HSE06 + SOC predicts that In2Te2Se in Cc has a σ/τ (undoped, best-conducting axis, 900 K) of 0.00039 ×10¹⁸ per Ω m s, an undoped electrical conductivity normalised by relaxation time τ (second principal axis, 900 K) of 0.00037 ×10¹⁸ per Ω m s and an undoped σ/τ along the least conducting axis at 900 K of 0.00032 ×10¹⁸ per Ω m s.